According to DFT (r2SCAN), CuPdHf (I4mm, tetragonal) has a formation energy of -0.54 eV/atom.